Calculated properties

crystal	space group	method	result
Sc4Zr2ZnGaC2	I4/mmm	r2SCAN+SOC	unit-cell volume 358.8 Å³; number of formula units Z 2; volume per atom 17.94 Å³
HfZr2Pt4As4	I-42m	r2SCAN meta-GGA	unit-cell volume (Z = 2) 456.2 Å³; volume per atom 20.74 Å³
PtHgSi	F-43m	SevenNet-l3i5 (machine-learned potential)	unit-cell volume 235.6 Å³; number of atoms in the cell 12
La2Pd6B	P-3m1	DFT (PBEsol)	unit-cell volume 154.2 Å³; number of formula units Z 1; volume per atom 17.14 Å³